## antifluorite sodium monosulfide
HSEsol results
polycrystalline shear modulus G: 19.6 GPa
tensile modulus (isotropic): 48.6 GPa
Poisson coefficient ν in the isotropic approximation: 0.239
elastic modulus C11: 58.4 GPa
elastic modulus C12: 17.4 GPa
elastic modulus C13: 17.4 GPa
measured: C11 81.4 GPa (antifluorite), C12 33.4 GPa (antifluorite)

## InAsS₃ (Cmc2₁), holes
r2SCAN + SOC results
remark: The undoped crystal's own electrons and holes change the coefficient by 10 μV/K or more up to 10¹⁸ per cm³ at 900 K, and the second set's often at heavier doping and lower temperature too. Those values hang on the gap, and on giving electrons and holes the same relaxation time. r2SCAN usually makes a gap too narrow. HSE06 gives these bands a gap of 1.48 eV
max. power factor/τ (T = 300 K): 16 ×10¹⁰ W/(m K² s)
max. power factor/τ (T = 600 K): 39 ×10¹⁰ W/(m K² s)
max. power factor/τ (T = 900 K): 53 ×10¹⁰ W/(m K² s)

## Cs2NpBr4Cl2 (C2/m)
r2SCAN+rVV10 results
energy separation to the next valence band of the same spin: 0.00 eV

## Rh₂Cd₅ (Pbam)
r²SCAN results
colour parameter L*: 71
CIELAB red-green coordinate a*: 5
CIE 1976 b* coordinate: 5
CIE 1976 a,b chroma: 7

## ScCo₂RhC (P4/mmm)
r²SCAN results
magnitude of the Co quadrupole coupling constant: 22.4 MHz
maximum cobalt nuclear quadrupole resonance (NQR) frequency: 4.40 MHz
rhodium electric field gradient (Vzz): -5.78 ×10²¹ V/m²
η of the EFG at Rh: 0.00
carbon electric field gradient (Vzz): 0.27 ×10²¹ V/m²
η of the EFG at C: 0.00

## TiGaRuIr (P3m1), 3/3 superlattice
HSE06 results
remark: doubtful: it includes the strain energy of another functional's geometry
ΔHf: -0.93 eV per atom

## Sn₂HfS₆, sheet
HSE06 results
ionization potential: 7.30 eV

## MoAl₅ (Amm2)
HSE06 results
computed energy band gap: 0.00 eV

## CaAc3Mn4O12 (Amm2)
r2SCAN+U results
local magnetic moment on Mn: 3.31 Bohr magnetons

## HfRh₃Ga₂ (P-3m1)
r²SCAN results
real part of the dielectric constant at a wavelength of 633 nm: 5.9
imaginary part of the relative permittivity at 633 nm: 15

## Ti₂AlB₂ (Cmmm)
r²SCAN results
number of electrons in occupied 3d states per Ti atom: 2.9
occupied Ti 3d band centre relative to EF: -2.60 eV
number of electrons in occupied 3p states per Al atom: 2.2
occupied Al 3p band centre relative to EF: -3.77 eV
number of electrons in occupied 2p states per B atom: 2.6
occupied B 2p band centre relative to EF: -4.58 eV

## WBO₄ (I4₁/a)
r2SCAN+U results
cell volume per atom: 7.9 Å^3/atom

## face-centered cubic elemental rhodium
phonons alone in r2SCAN, at 300 K results
r2SCAN electron mean free path at 300 K, including any spin-orbit correction: 7.7 nm
ρph(300 K): 4.58 μΩ-cm
measured: resistivity 4.7 μΩ cm (fcc, 293 K)

## NaPbN (P-1)
HSE06 results
max abs(m) in N atomic spheres: 0.15 Bohr magnetons

## Sr₈CaP₆ (R-3)
HSE06 + SOC results
electrical conductivity per relaxation time σ/τ of the undoped material at 600 K: 3.5e-05 ×10¹⁸ per Ω m s
electrical conductivity per relaxation time σ/τ of the undoped material at 900 K: 0.0033 ×10¹⁸ per Ω m s

## orthorhombic barium silicide
r²SCAN results
highest infrared-active longitudinal optical mode frequency: 506 cm^-1

## gallium bismide (Cmcm)
r2SCAN+rVV10 results
magnitude of the Bi quadrupole coupling constant: 23.0 MHz
maximum bismuth nuclear quadrupole resonance (NQR) frequency: 3.71 MHz

## Zr₄CuGe (I422)
PBEsol with the coupling to phonons results
γ: 27.46 mJ/(mol K²)

## cadmium monoxide (P6₃mc)
r²SCAN results
bulk modulus K: 108 GPa
measured: CdO (monteponite, Fm-3m): bulk modulus 148 GPa (isothermal)

## AlOCl (Pca21)
r2SCAN+rVV10 results
electron effective mass: 0.50 mₑ

## MgGaAlO₄ (P4₁22)
r²SCAN results
remark: without LO-TO splitting
ω_max(Γ): 762 cm^-1

## nickel(II) metavanadate (P-31m)
r2SCAN+U results
remark: has imaginary modes
min. phonon freq. (imag. as negative): -305 cm^-1
largest phonon frequency in the Brillouin zone: 746 cm^-1

## Mg₂SnGeN₄ (Pmn2₁), Ag at an interstitial site
a hydrogen-like model (on r2SCAN's band mass) results
remark: a hydrogen-like estimate
donor ionisation energy (EC − ED): 0.03 eV

## Co2Al9 (P21/c), (010) surface, ending in Al over Al
r²SCAN results
E_surf: 1.63 J/m2